Computed values

GeO₆Se₂ in P2₁/c, V_{Ge}; r²SCAN with HSE06 band edges; N_unpaired (q = -3) 1; N_unpaired (q = -4) 0.00
SrBiVO5 in P-1; DFT (r2SCAN); avg. on-site spring constant k of Sr 106 N/m; avg. on-site spring constant k of Bi 225 N/m; avg. on-site spring constant k of V 807 N/m; avg. on-site spring constant k of O 209 N/m
LiLuNiSn in F-43m; DFT (LDA); hole effective mass (harmonic mean over directions) 0.294 m0; shear modulus (VRH average) 72.77 GPa; VRH Young's modulus 177.5 GPa; elastic tensor component C11 183.9 GPa; elastic tensor component C12 66.13 GPa
SrPd5Si2 in Immm; DFT (r2SCAN); unscreened intraband plasma energy 4.25 eV; minimum unscreened plasma energy over polarizations 3.22 eV; lowest-energy plasmon 14.42 eV; plasmonic quality factor −ε1/ε2 at 633 nm 0.26; absorptance averaged over the solar spectrum in the opaque limit 39 %; daylight transmission at 10 nm thickness 28 %